Na3Al(PO4)2 in R3
functional: DFT (PBEsol)
magnetic moment: 0.00 μB per atom

ThRu3B2 in P6/mmm
functional: DFT (PBE)
magnetic moment: 0.00 μB per atom

Cu2MoSe4 in I-42m
functional: DFT (PBE)
magnetic moment: 0.00 μB per atom

SrNbVO6 in Cm
functional: r2SCAN meta-GGA
magnetic moment: 0.00 μB per atom